Computed values

Calculations on Hf3RuRh4 in #55 with DFT (r2SCAN) yield a density of 13.52 g/cm³, an energy above competing phases of 24 meV/atom, a cohesive energy of 6.75 eV/atom and a states at Fermi level of 0.51 per eV per atom.
With DFT (r2SCAN), we obtain for ZrNb3Fe4Sb4 in #215 a density of 8.38 g/cm³, an energy above competing phases of 45 meV/atom, a cohesive energy of 4.77 eV/atom and a states at Fermi level of 0.35 per eV per atom.
With DFT (r2SCAN), we obtain for NbPtCu4 in #216 (+0.8% biaxial strain in the (110) plane) a density of 11.57 g/cm³, a mean distance to the nearest neighbour of 2.519 Å, a shortest distance from Pt to its first shell of neighbours of 2.793 Å, a longest distance from Pt to its first shell of neighbours of 2.954 Å and a strain normal to the (110) plane of -0.682 %.
Calculations on CuMg2GaSe4 in #82 with DFT (r2SCAN) yield a density of 4.30 g/cm³, an energy above competing phases of 26 meV/atom and a cohesive energy of 3.53 eV/atom.
With DFT (r2SCAN), we obtain for Co3PdSb4 in #194 a density of 9.03 g/cm³, an energy above competing phases of 61 meV/atom, a cohesive energy of 3.67 eV/atom and a states at Fermi level of 0.47 per eV per atom.
Calculations on Rb3Ag3Bi2 in #166 with r2SCAN+rVV10 yield a density of 6.11 g/cm³, an energy above competing phases of 10 meV/atom and a cohesive energy of 2.43 eV/atom.
Calculations on SrRu2O6 in #162 with DFT (r2SCAN) yield a density of 5.18 g/cm³ and a cohesive energy of 5.16 eV/atom.
Calculations on Ag2GaBSe4 in #82 with r2SCAN+rVV10 yield a density of 5.88 g/cm³, an energy above competing phases of 24 meV/atom and a cohesive energy of 3.63 eV/atom.
With hybrid DFT (HSE06), we obtain for Hg3Cd5S7Se in #156 a density of 5.820 g/cm³, a mean distance to the nearest neighbour of 2.564 Å, a lattice constant a of 4.200 Å, a lattice constant c of 27.41 Å and a mean distance from the Cd site to its 4 nearest neighbours of 2.573 Å.
Calculations on Y8Ru2CoNi in #89 with DFT (r2SCAN) yield a density of 5.929 g/cm³, a mean distance to the nearest neighbour of 2.924 Å, a lattice constant a of 6.815 Å, a lattice constant c of 6.217 Å, a mean distance from Co to its 10 nearest neighbours of 2.954 Å and a mean distance from Ni to its 10 nearest neighbours of 2.996 Å.
With r2SCAN+rVV10, we obtain for NaLi2Ti8Ga9 in #129 a density of 5.18 g/cm³, an energy above competing phases of 19 meV/atom, a cohesive energy of 4.01 eV/atom and a states at Fermi level of 0.52 per eV per atom.
Calculations on Zn3Ti2O7 in #36 with DFT (r2SCAN) yield a density of 5.49 g/cm³, an energy above competing phases of 68 meV/atom and a cohesive energy of 5.23 eV/atom.